We ran r²SCAN + SOC on SrIn2N2 in P6_3/mmc, hexagonal (remark: The undoped crystal's own electrons and holes change the coefficient by 10 μV/K or more up to 10¹⁹ per cm³ at 900 K, and the second set's often at heavier doping and lower temperature too. Those values hang on the gap, and on giving electrons and holes the same relaxation time. r2SCAN usually makes a gap too narrow. HSE06 gives these bands a gap of 1.12 eV) and found that its thermopower of the undoped material at 600 K assuming DOS-proportional scattering is -512 μV/K and its thermopower of the undoped material at 900 K assuming DOS-proportional scattering is -341 μV/K.

We ran HSE06 + SOC on Y2Se2S in Cmcm, orthorhombic and found that its thermopower of the undoped material at 600 K assuming DOS-proportional scattering is -154 μV/K and its thermopower of the undoped material at 900 K assuming DOS-proportional scattering is -184 μV/K.

We ran HSE06 + SOC on Bi3InO7 in C222_1, orthorhombic and found that its thermopower of the undoped material at 300 K assuming DOS-proportional scattering is -340 μV/K, its thermopower of the undoped material at 600 K assuming DOS-proportional scattering is -113 μV/K and its thermopower of the undoped material at 900 K assuming DOS-proportional scattering is 5 μV/K.

When RhTeCl in C2/m, monoclinic is calculated with r²SCAN + SOC (remark: The undoped crystal's own electrons and holes change the coefficient by 10 μV/K or more up to 10¹⁸ per cm³ at 600 K and up to 10¹⁹ at 900 K, and the second set's often at heavier doping and lower temperature too. Those values, of which some even have their sign reversed, hang on the gap, and on giving electrons and holes the same relaxation time. r2SCAN usually makes a gap too narrow. HSE06 gives these bands a gap of 1.63 eV), the thermopower of the undoped material at 600 K assuming DOS-proportional scattering is -466 μV/K and the thermopower of the undoped material at 900 K assuming DOS-proportional scattering is -297 μV/K.

When CdZn2O3 in Cc, monoclinic is calculated with r²SCAN + SOC (remark: The undoped crystal's own electrons and holes change the coefficient by 10 μV/K or more up to 10¹⁸ per cm³ at 600 K and up to 10¹⁹ at 900 K, and the second set's often at heavier doping and lower temperature too. Those values, of which some even have their sign reversed, hang on the gap, and on giving electrons and holes the same relaxation time. r2SCAN usually makes a gap too narrow. HSE06 gives these bands a gap of 1.72 eV), the thermopower of the undoped material at 300 K assuming DOS-proportional scattering is -888 μV/K, the thermopower of the undoped material at 600 K assuming DOS-proportional scattering is -411 μV/K and the thermopower of the undoped material at 900 K assuming DOS-proportional scattering is -257 μV/K.